Simulation summary

| Formula | Space group | Theory | Result |
|---|---|---|---|
| AlB3P2Sb2 | Cmm2 | PET-MAD-S 1.6 (machine-learned potential) | lowest zone-center optical phonon frequency (negative if imaginary) 97.80 cm⁻¹ |
| ZnHf2O5 | P21/c | r2SCAN meta-GGA | theoretical density 9.04 g/cc; energy above the convex hull of competing phases 77 meV per atom; cohesive energy per atom 6.73 eV/atom |